First-principles data

Calculations on Sn_Si substitutional impurity at the WSi2(110)∥Si(111) interface (1.95 x 10^14 cm^-2) with r²SCAN (remark: an idealized interface; this method failed its lab check) yield a ΔΦBn (doped − undoped) of -0.15 eV. Calculations on Br6CdZr in P-31c with r2SCAN+SOC yield a spin splitting ΔEVB of 0.00 meV, a valence-band spin-splitting constant of 0.00 eV Å, a spin splitting ΔCB of 0.00 meV and a spin-splitting parameter α of the conduction band of 0.00 eV Å. Calculations on Al2Pt2Sc in P2_1/m with r²SCAN yield a real part of the dielectric constant at a wavelength of 633 nm of 0.67 and an ε2 at 633 nm of 20. Calculations on GaH4Rb in F-43m ((111) plane strained biaxially by +0.5%) with GGA-PBEsol yield a lowest optical phonon frequency at Γ (imaginary shown as negative) of 78.82 cm-1, a mean electronic dielectric constant ε∞ of 2.814, a direction-averaged n(0) of 1.678 and a birefringence (ne − no) of 0.001. With r²SCAN, we obtain for η6-Cu5Sn4 an orbital-resolved DOS at EF for Cu 3d (eV⁻¹ per Cu atom) of 0.098, an orbital-resolved DOS at EF for Sn 5s (eV⁻¹ per Sn atom) of 0.11 and an orbital-resolved DOS at EF for Sn 5p (eV⁻¹ per Sn atom) of 0.39. Calculations on Cu2NNi6 in Fm-3m with r²SCAN yield an electric field gradient Vzz at Ni of 5.72 ×10²¹ V/m², a (Vxx − Vyy)/Vzz at the Ni site of 0.00, a Ni quadrupolar coupling constant CQ (absolute value) of 22.4 MHz, a frequency of the uppermost Ni NQR line of 11.2 MHz, an electric field gradient Vzz at Cu of 0.00 ×10²¹ V/m² and an electric field gradient Vzz at N of 0.00 ×10²¹ V/m². Calculations on nickel incorporated on the copper sublattice in BiCuPdSe3 in P2_12_12_1 (at the allowed chemical potentials that minimize its formation energy) with r2SCAN with HSE06 band edges (remark: further charges may be stable) yield a formation energy (EF = Eg/2) of 0.27 eV. With r2SCAN+rVV10 with HSE06 band edges, we obtain for Immm LiC(101) on C2/m In2Ge2O7(110) a valence band lineup (LiC measured from In2Ge2O7) of 0.934 eV and a conduction band lineup (LiC measured from In2Ge2O7) of 1.70 eV. Calculations on Pd4Se8Sn in F-43m with r²SCAN yield an imaginary part of the interband dielectric function at 3 eV of 10 and an imaginary part of the interband dielectric function at 5 eV of 5.0. Calculations on Br3Cs2F3KMo in Fmm2 with r2SCAN+D3(BJ)-ATM yield a ΔHf of -2.30 eV/atom. With r2SCAN+rVV10, we obtain for Y4AlSe2 in Cmcm an avg. Im ε_inter for λ from 800 to 2500 nm of 22. With r²SCAN, we obtain for a (0001)-oriented Au4Bi6C9Zr12 surface in P-31m an adsorption energy E_ads of F at the r2SCAN level of 0.81 eV.